{"compound": "orthorhombic CoHoGe", "space_group": "Pnma", "method": "r²SCAN", "energy above hull (E_hull) [meV/atom]": 10, "DOS at the Fermi level [per eV per atom]": 0.84, "unenhanced Sommerfeld coefficient γ [mJ/(mol K²)]": 5.91, "mass density [g cm⁻³]": 9.46, "M_tot (excl. 4f) [μB per formula unit]": 0.00}
{"compound": "tetragonal Zn2ZrCa", "space_group": "P4/mmm", "method": "r²SCAN", "energy above hull (E_hull) [meV/atom]": 50, "E_coh per atom [eV/atom]": 2.92, "DOS at the Fermi level [per eV per atom]": 0.41, "unenhanced Sommerfeld coefficient γ [mJ/(mol K²)]": 3.88, "mass density [g cm⁻³]": 5.20}